formula, symmetry, functional, result
MoRu9, P-6m2, r2SCAN, volume of the unit cell 137.0 Å³; number of atoms in the cell 10; volume per atom 13.70 Å³
LaScNb2O8, I-4, MACE-MPA-0 (machine-learned potential), volume of the unit cell 311.5 Å³; number of formula units Z 2